First-principles data

DFT-r2SCAN run on Hf3CrPt12 (P4/mmm) finished: saturation magnetization = 0.16 T, spin polarization at E_F = 38 %
DFT-r2SCAN run on Au2Y7Se2 (Imm2) finished: saturation magnetization = 0.11 T, spin polarization at E_F = 33 %
DFT-r2SCAN run on EuOHBr (C2/m) finished: saturation magnetization = 1.02 T
DFT-r2SCAN run on Cu6Sr4F19 (I23) finished: saturation magnetization = 0.16 T, spin polarization at E_F = -100 %
r2SCAN+U+rVV10 run on N2H7VO5P (P2_1) finished: saturation magnetization = 0.086 T
DFT-r2SCAN run on ZnAgAmP2 (P3m1) finished: saturation magnetization = 0.72 T, spin polarization at E_F = 79 %
DFT-r2SCAN run on CoFe3 (P-1) finished: saturation magnetization = 2.49 T, spin polarization at E_F = -20 % [experiment: CoFe3 (phase not stated): saturation magnetisation 2.504 T (298 K)]
DFT-r2SCAN run on PdRhFe2 (P4/mmm) finished: saturation magnetization = 1.69 T, spin polarization at E_F = -72 %
DFT-r2SCAN run on La2Zr3Si4 (P21/c) finished: saturation magnetization = 0.033 T, spin polarization at E_F = -14 %
DFT-r2SCAN run on Fe3Mn5 (Cmmm) finished: saturation magnetization = 1.02 T, spin polarization at E_F = -84 %
DFT-r2SCAN run on GaPd4Mn2Sb (R-3m) finished: saturation magnetization = 0.83 T, spin polarization at E_F = -20 %
r2SCAN+U+rVV10 run on MnLaCsCl6 (P312) finished: saturation magnetization = 0.18 T
DFT-r2SCAN run on Ru7Np4Ge6 (Im-3m) finished: saturation magnetization = 0.45 T, spin polarization at E_F = 16 %
DFT-r2SCAN run on Zr3Ni8Au (P3m1) finished: saturation magnetization = 0.014 T, spin polarization at E_F = 1 %
DFT-r2SCAN run on Cr2ZrCP (Cmcm) finished: saturation magnetization = 0.13 T, spin polarization at E_F = -5 %
DFT-r2SCAN run on MgNi7Sb2 (I4/mmm) finished: saturation magnetization = 0.067 T, spin polarization at E_F = -43 %
DFT-r2SCAN run on BeGdCsF6 (P2_1/m) finished: saturation magnetization = 0.60 T
r2SCAN+rVV10 run on NpK3Cl6 (P2_1/c) finished: saturation magnetization = 0.15 T
r2SCAN+U run on CrRb2CsF6 (P-1) finished: saturation magnetization = 0.18 T
DFT-r2SCAN run on AlPt6Ni2 (C2/m) finished: saturation magnetization = 0.24 T, spin polarization at E_F = -26 %
DFT-r2SCAN run on Ti4CoAg (P4/mmm) finished: saturation magnetization = 0.065 T, spin polarization at E_F = 6 %
r2SCAN+U run on CrCu2F6 (Pnnm) finished: saturation magnetization = 0.20 T, spin polarization at E_F = 100 %
DFT-r2SCAN run on Sc2TaCo3 (Cmmm) finished: saturation magnetization = 0.28 T, spin polarization at E_F = 60 %
DFT-r2SCAN run on IrSrBaO4 (I4mm) finished: saturation magnetization = 0.11 T, spin polarization at E_F = -70 %